Simulation summary

compound; symmetry; method; lightness (L*); a*; b* (CIELAB color); C*
CaInGa; #12; r²SCAN; 82; -2; -1; 3
Sc2ZrRu3; #123; r²SCAN; 74; 0.00; 4; 4
SrLaRu2Si2; P4mm; r²SCAN; 72; -1; 6; 6
CaRh2GaSi; #129; r²SCAN; 80; 2; 5; 6
MgAuAs; #216; r²SCAN; 66; 0.00; -3; 3
CaAuInAl; #12; r²SCAN; 80; 1; -5; 5
HoCoIn5; #123; r²SCAN; 84; -4; 1; 4
UMo13P9; #187; r²SCAN; 78; 2; 0.00; 2